Simulation summary

Formula & Space group & Case & Method & Calculated min. direct gap [eV] \\
\hline
SiGe$_3$O$_8$ & C2, No. 5 & -2.4% biaxial strain parallel to (010) & GLLB-SC & 6.559 \\